Computed values

YScRuPt (P4mm) by DFT (r2SCAN) => number of electrons in occupied 4d states per Y atom 2.1, occupied Y 4d band center relative to the Fermi level -2.53 eV, number of electrons in occupied 3d states per Sc atom 1.7, occupied Sc 3d band center relative to the Fermi level -2.46 eV, number of electrons in occupied 4d states per Ru atom 7.5, occupied Ru 4d band center relative to the Fermi level -1.93 eV